Calculated properties

Q: What does PBEsol give for ordered ZnTe0.75Se0.25 (Cm, no. 8)?
A: The unit cell volume (16 atoms) is 502.7 Å³ and the volume per atom is 31.42 Å³.